DFT results

According to r2SCAN+rVV10, BaP2 (C2/c) has a net moment per formula unit of 0.00 μB.
According to DFT (PBEsol), MnFe2Ni3 (Pmmm) (remark: another spin order may be lower) has a net moment per formula unit of 8.39 μB.
At the r2SCAN+rVV10 level, alpha-V2O5 (Pmmn) shows a net moment per formula unit of 0.00 μB.
At the r2SCAN meta-GGA level, WReRuAl (F-43m) shows a net moment per formula unit of 0.00 μB.
According to r2SCAN meta-GGA, HfMnSi2 (Pbam) has a net moment per formula unit of 0.00 μB.
According to DFT-LDA, FeNi3 (I4/mmm) has a net moment per formula unit of 4.37 μB.
At the r2SCAN+rVV10 level, AgZnInTe3 (Cm) shows a net moment per formula unit of 0.00 μB.
According to HSE06 hybrid DFT, AlP (Pm-3n) has a net moment per formula unit of 0.00 μB.
According to vdW-DF-cx, 2H-SnS2 (P-3m1) has a net moment per formula unit of 0.00 μB.
At the r2SCAN meta-GGA level, YPt2 (Cmcm) shows a net moment per formula unit of 0.00 μB.
At the r2SCANh level, Mg2VO4 (I41/amd) (remark: the magnetic order is undecided) shows a net moment per formula unit of 1.00 μB.
According to r2SCAN meta-GGA, rhombohedral LaOF has a net moment per formula unit of 0.00 μB.